Computed values

With HSE06, we obtain for tetragonal BaCa2Zn [P4/mmm, no. 123] a unit-cell volume (4 atoms) of 155.8 Å³.
With HSE06, we obtain for triclinic Co9AgCu2 [P-1, no. 2] a unit cell volume of 301.3 Å³ and a number of formula units Z of 2.
Calculations on monoclinic Bi2InGaO6 [Pm, no. 6] with r²SCAN+rVV10 yield a unit cell volume of 142.5 Å³, a number of atoms in the cell of 10 and a volume per atom of 14.25 Å³.
Calculations on monoclinic In3GaS4Te2 [Cm, no. 8] with optPBE-vdW yield a cell volume of 623.9 Å³, a number of formula units Z of 2 and a volume per atom of 31.19 Å³.
With PBEsol, we obtain for tetragonal CoAuZn2 [P4/mmm, no. 123] a unit cell volume (4 atoms) of 53.07 Å³.
With HSE06, we obtain for rhombohedral ScCuTe2 [R-3m, no. 166] a cell volume V (hexagonal axes, Z = 3) of 293.9 Å³.
Calculations on O'3-sodium nickel oxide [C2/m, no. 12] with BEEF-vdW yield a conventional cell volume of 83.36 Å³ and a number of formula units Z of 2.
Calculations on monoclinic bismuth selenide (Bi2Se3) [C2/m, no. 12] with optB88-vdW yield a cell volume (10 atoms) of 303.5 Å³.
Calculations on tetragonal NiRhP [P4/nmm, no. 129] with r²SCAN yield a unit cell volume (Z = 2) of 71.10 Å³.
Calculations on orthorhombic Zr2BAs [Cmcm, no. 63] with r²SCAN yield a cell volume (16 atoms) of 270.8 Å³.
With PBE+U, we obtain for monoclinic MnFe4O7 [C2/c, no. 15] a cell volume V of 661.4 Å³ and a number of formula units Z of 4.
Calculations on NaRaP [Pnma] with r²SCAN yield a unit-cell volume (Z = 4) of 361.7 Å³.
Calculations on monoclinic Mg2Ge2As3P [C2, no. 5] with PBEsol yield a volume of the conventional unit cell of 382.3 Å³ and a number of formula units Z of 2.
With r²SCAN, we obtain for orthorhombic Ga3Al3N4As2 [Pmm2, no. 25] a cell volume of 169.7 Å³, a number of atoms in the cell of 12 and a volume per atom of 14.14 Å³.
Calculations on tetragonal CaPtSi [P4/nmm, no. 129] with r²SCAN yield a conventional cell volume (6 atoms) of 122.4 Å³.
Calculations on kesterite Ag2ZnSiSe4 with r²SCAN yield a cell volume V of 386.0 Å³ and a number of formula units Z of 2.
With PBE, we obtain for CrB-type yttrium monosilicide a cell volume of 173.6 Å³ and a number of atoms in the cell of 8.
With LAK, we obtain for NbW5 [P-3m1] a unit-cell volume of 100.8 Å³ and a number of formula units Z of 1.
With SCAN+rVV10, we obtain for rhombohedral Sc2InGaN4 [R3m, no. 160] a unit-cell volume (hexagonal axes, 24 atoms) of 267.3 Å³ and a volume per atom of 11.14 Å³.
With r²SCAN+D3(BJ)-ATM+SOC, we obtain for tetragonal ordered Ta0.75Nb0.25Pd [I4/mmm, no. 139] a unit cell volume (16 atoms) of 255.0 Å³.
With MACE-MPA-0 (machine-learned potential), we obtain for tetragonal Pb3SnTi2O9 [P4mm, no. 99] a cell volume V (Z = 1) of 219.6 Å³ and a volume per atom of 14.64 Å³.
Calculations on TiRe3Ru2B9 [P-62m] with r²SCAN yield a conventional cell volume (Z = 2) of 290.4 Å³ and a volume per atom of 9.680 Å³.
With r²SCAN, we obtain for Ag6Si [C2/m] a volume of the conventional unit cell of 237.3 Å³ and a number of atoms in the cell of 14.
With MACE-MPA-0 (machine-learned potential), we obtain for hexagonal VTiGe [P-62m, no. 189] a unit cell volume of 137.1 Å³, a number of formula units Z of 3 and a volume per atom of 15.23 Å³.
With PET-MAD-S 1.6+D3(BJ) (machine-learned potential), we obtain for trigonal InSbCl6 [P312, no. 149] a unit cell volume of 225.0 Å³ and a number of atoms in the cell of 8.
Calculations on tetragonal titanium diselenide (TiSe2) [I4_1/amd, no. 141] with PBEsol yield a volume of the conventional unit cell (12 atoms) of 255.6 Å³.
With PET-OMat-S (machine-learned potential), we obtain for RhPtGe [F-43m] a conventional cell volume (12 atoms) of 195.6 Å³.
With MS0, we obtain for SrPdCu4 [F-43m] a unit cell volume (Z = 4) of 364.3 Å³.
Calculations on zinc blende germanium carbide [F-43m, no. 216] with r²SCAN yield a cell volume (Z = 4) of 95.31 Å³.
Calculations on triclinic CdAlInSeTe3 [P1, no. 1] with PET-OMat-S+D3(BJ) (machine-learned potential) yield a volume of the conventional unit cell (Z = 1) of 219.9 Å³ and a volume per atom of 31.41 Å³.
With PBE+U, we obtain for SrYCo4O7 [C2] a volume of the unit cell (26 atoms) of 346.8 Å³.
Calculations on orthorhombic HeY3Zr5C7 [Pmmm, no. 47] with r²SCAN yield a unit cell volume (Z = 1) of 229.6 Å³ and a volume per atom of 14.35 Å³.